{"compound": "Sm(OH)2Cl", "space_group": "Pnma", "system": "at 300 K", "method": "r2SCAN meta-GGA", "force from third-order IFCs as % of that from second-order IFCs at classical thermal displacements": 18}
{"compound": "HfZr2Ni4Bi2Sb2", "space_group": "I-42m", "system": "at 300 K", "method": "r2SCAN meta-GGA", "force from third-order IFCs as % of that from second-order IFCs at classical thermal displacements": 13, "percentage contribution of four-phonon processes to the scattering of heat-carrying phonons": 2, "percentage contribution of tunneling to thermal conductivity": 2}
{"compound": "Pr₃Si₂O₈Cl", "space_group": "C2/c, #15", "system": "at 600 K", "method": "r2SCAN meta-GGA", "force from third-order IFCs as % of that from second-order IFCs at classical thermal displacements": 20, "percentage contribution of four-phonon processes to the scattering of heat-carrying phonons": 21, "percentage contribution of tunneling to thermal conductivity": 45}
{"compound": "BaPtV₂O₈", "space_group": "P-3, #147", "system": "at 300 K", "method": "r2SCAN meta-GGA", "force from third-order IFCs as % of that from second-order IFCs at classical thermal displacements": 15, "percentage contribution of four-phonon processes to the scattering of heat-carrying phonons": 14, "percentage contribution of tunneling to thermal conductivity": 11}
{"compound": "BaMg2BiSb", "space_group": "P3m1", "system": "at 600 K", "method": "r²SCAN+rVV10", "force from third-order IFCs as % of that from second-order IFCs at classical thermal displacements": 29, "percentage contribution of four-phonon processes to the scattering of heat-carrying phonons": 18, "percentage contribution of tunneling to thermal conductivity": 2}
{"compound": "CoSc₂TiO₆", "space_group": "R3, #146", "system": "at 300 K", "method": "r²SCAN+U", "force from third-order IFCs as % of that from second-order IFCs at classical thermal displacements": 15, "percentage contribution of four-phonon processes to the scattering of heat-carrying phonons": 5, "percentage contribution of tunneling to thermal conductivity": 6}
{"compound": "NaGaSi2O6", "space_group": "C2/c", "system": "at 300 K", "method": "r2SCAN meta-GGA", "force from third-order IFCs as % of that from second-order IFCs at classical thermal displacements": 13, "percentage contribution of four-phonon processes to the scattering of heat-carrying phonons": 10, "percentage contribution of tunneling to thermal conductivity": 8}
{"compound": "Ba₃Sb₂S₇", "space_group": "C2/c, #15", "system": "at 600 K", "method": "r²SCAN+rVV10", "force from third-order IFCs as % of that from second-order IFCs at classical thermal displacements": 29, "percentage contribution of four-phonon processes to the scattering of heat-carrying phonons": 9, "percentage contribution of tunneling to thermal conductivity": 33}
{"compound": "Sr₃FeN₃", "space_group": "P6₃/m, #176", "system": "at 600 K", "method": "r2SCAN meta-GGA", "force from third-order IFCs as % of that from second-order IFCs at classical thermal displacements": 28, "percentage contribution of four-phonon processes to the scattering of heat-carrying phonons": 12, "percentage contribution of tunneling to thermal conductivity": 10}
{"compound": "BaSrMgSb₂", "space_group": "Cmc2₁, #36", "system": "at 600 K", "method": "r²SCAN+rVV10", "force from third-order IFCs as % of that from second-order IFCs at classical thermal displacements": 26, "percentage contribution of four-phonon processes to the scattering of heat-carrying phonons": 15, "percentage contribution of tunneling to thermal conductivity": 12}
{"compound": "Sr₂ZnP₂", "space_group": "Ibam, #72", "system": "at 600 K", "method": "r²SCAN+rVV10", "force from third-order IFCs as % of that from second-order IFCs at classical thermal displacements": 27, "percentage contribution of four-phonon processes to the scattering of heat-carrying phonons": 10, "percentage contribution of tunneling to thermal conductivity": 14}
{"compound": "TlTbS2", "space_group": "R-3m", "system": "at 300 K", "method": "r²SCAN+rVV10", "force from third-order IFCs as % of that from second-order IFCs at classical thermal displacements": 20, "percentage contribution of four-phonon processes to the scattering of heat-carrying phonons": 21, "percentage contribution of tunneling to thermal conductivity": 4}